Computed values

Compound & Symmetry & System & Functional & Remark & Result & measured \\
\hline
AlAs0.8125P0.1875/Al0.3125Ga0.6875As on GaAs(001) & - & - & HSE06+SOC & - & electron barrier from the first layer into the second 0.232 eV; hole barrier from the first layer into the second -0.474 eV; calculated first layer's gap 1.959 eV; calculated second layer's gap 1.718 eV & - \\
Y2CoSn2 & C2/m & - & DFT-r2SCAN & - & field gradient Vzz (Co) 0.98 ×10²¹ V/m²; field gradient's asymmetry (Co) 0.75; quadrupole coupling size (Co) 9.91 MHz; highest NQR line (Co) 2.00 MHz & - \\
Zr_Ti at the C54-TiSi2(311)/Si(111) interface & - & 1.3×10¹⁴ cm⁻² & DFT-HSE06 & the contact is strongly strained; an idealized interface; the same calculation in r2SCAN failed its lab check & energy relative to the main interface site (in place of Ti, in the first atomic layer of C54-TiSi2) -0.01 eV; energy relative to the main interface site (in place of Ti, in the interior of C54-TiSi2) 0.19 eV & - \\
cuprite Cu2O & - & sodium interstitial migration, q=+1 & RPA+ on r2SCAN's orbitals & this method missed its lab check & migration barrier (in all three dimensions) 0.17 eV & - \\
ordered CeTa0.5Nb0.5N3 & P21/c & - & DFT-HSE06 & - & calculated least direct gap 1.04 eV; calculated band gap with spin-orbit coupling 1.02 eV; calculated least direct gap with spin-orbit coupling 1.02 eV & - \\
TiCr3Ni12 & P4/mmm & - & DFT-r2SCAN & - & mean Bader basin volume (Ti) 8.7 Å³; mean Bader basin volume (Cr) 9.7 Å³; mean Bader basin volume (Ni) 11.6 Å³ & - \\
SrCu9Al4 & I4/mcm & - & DFT-r2SCAN & - & reflectance (450 nm) 53 %; reflectance (550 nm) 58 %; reflectance (633 nm) 68 %; reflectance (650 nm) 69 % & - \\
ThPu4H10 & I4/mmm & - & DFT-r2SCAN & - & formation energy -0.62 eV/atom & - \\
TlCa2PuBr8 & P2/m & - & r2SCAN+rVV10 & - & net magnetic moment 0.42 μB/atom & - \\
Hf4ZrSe10 & C2/m & sheet, 1 layer & MS2 & - & calculated band gap 0.79 eV & - \\
glassy silicon aluminum oxynitride (Si0.78Al0.22O1.351N0.359) & - & - & r2SCAN+rVV10 & a learned potential made the glass & density 2.60 g/cm³ & - \\
Bi2SF4 & P42/mnm & - & DFT-r2SCAN & has imaginary modes & most imaginary phonon frequency -89 cm-1; highest phonon frequency 394 cm-1 & - \\
Sc2Ir5GaSi2 & P4/mbm & - & DFT-r2SCAN & - & mean interband ε2 from 800 to 2500 nm 31 & - \\
Ag2FeSnSe4(110) surface & Pmn21 & outermost layer FeSe, subsurface Se & r2SCAN+rVV10 & - & surface energy 0.37 J/m2 & - \\
CuZn2 & Cmcm & - & DFT-r2SCAN & - & plasma frequency 9.05 eV; rms Fermi velocity 13.0 ×10⁵ m/s; resistivity times mean free path 8.06 ×10⁻¹⁶ Ω m²; lowest plasma frequency 8.71 eV; highest plasma frequency 9.30 eV; resistivity times mean free path along best axis 7.78 ×10⁻¹⁶ Ω m² & - \\
ZnPdScF7 & P21212 & - & DFT-r2SCAN & - & largest atomic moment 1.39 μB; magnetisation 0.00 T; lead of parallel spins over the best other order -81 meV per magnetic atom & - \\
orthorhombic CuGeO3 & Pmma & - & r2SCAN+U+rVV10 & - & energy above hull 43 meV/atom; density 5.26 g/cm³ & density = 5.1 g/cm³ (300 K) \\
SrMgBiF & P4/nmm & - & r2SCAN+rVV10 & - & nearest neighbours (Sr–F) 2.54 Å; nearest neighbours (Mg–Bi) 2.92 Å & - \\
Y2O2(SeO4) & I41/acd & - & DFT-r2SCAN & - & energy above hull 0.0 meV/atom; cohesive energy 5.65 eV/atom; density 5.16 g/cm³ & - \\
NiRhSn2 & P-3m1 & - & DFT-r2SCAN & - & formation energy -0.34 eV/atom & - \\
Na5Nd4Si4O16F & I-4 & magnesium atom occupying a neodymium lattice site (MgNd), at the allowed chemical potentials that minimize its formation energy & r2SCAN with HSE06 band edges & further charges may be stable & formation energy with Fermi level at valence band top (charge 0) 1.83 eV; formation energy with Fermi level at valence band top (charge -1) 3.74 eV & - \\
amorphous Co61B20Ti19 & - & - & DFT-r2SCAN & a learned potential made the glass & density 7.39 g/cm³ & - \\
La3LuO6 & Ia-3 & - & DFT-r2SCAN & - & net magnetic moment 0.00 μB/atom & - \\
Be3HgZn2Te6 & P3m1 & - & DFT-PBEsol & - & lowest optical phonon at the zone centre (negative if imaginary) 21.61 cm⁻¹ & - \\